Crystal; Symmetry; Method; Formation energy [eV per atom]
tetragonal BaSe3 (barium triselenide); P-421m; HSE06 hybrid DFT; -1.18
tetragonal Eu3Rh2B2N3; I4/mmm; r2SCAN meta-GGA; -1.09